## Be2GeTe4 (P-42c)
r²SCAN+rVV10 results
magnetic moment: 0.00 μB/formula unit

## Zn4PtRhNi2 (I4/mmm)
DFT-r2SCAN results
total spin moment: 0.00 μB per formula unit

## YSi (Pnma)
DFT-r2SCAN results
magnetic moment: 0.00 μB per formula unit

## In3CuNd (I4mm)
DFT-PBEsol results
remark: another spin order may be lower
magnetic moment: 3.54 μB per formula unit

## RbY2Au4 (I4/mmm)
DFT-r2SCAN results
magnetic moment: 0.00 μB per formula unit

## Mg2Si (Cmcm)
DFT-PBE results
magnetic moment per formula unit: 0.00 μB

## Cu2ZnO4 (I41/amd)
DFT-r2SCAN results
total magnetic moment: 0.00 μB per formula unit

## PrBi8Fe7B16O48 (R-3)
r²SCAN+U results
remark: 4f moments left out
magnetic moment: 5.00 μB per formula unit

## Mn12NiCl21F5 (P1)
r²SCAN+U+rVV10 results
magnetic moment: 58.00 μB per formula unit

## Mn2LaF8 (I-42m)
PBE+U results
remark: another spin order may be lower
total magnetic moment: 9.00 μB per formula unit

## Al3Cd2Ag4 (R-3m)
DFT-PBEsol results
net moment per formula unit: 0.00 μB

## ReMoW2S8 (P-6m2)
DFT (LDA) results
magnetic moment: 0.00 μB/formula unit

## MnZnCsF6 (Imma)
DFT-r2SCAN results
net magnetic moment: 0.00 μB per formula unit

## SrRb3IO6 (C2/c)
DFT-r2SCAN results
magnetic moment: 0.00 μB/formula unit

## IrLaGe3 (I4mm)
r²SCAN+rVV10 results
magnetic moment: 0.00 μB/formula unit

## Ta2KRbTe2O12 (C2221)
DFT-HSE06 results
total spin moment: 0.00 μB per formula unit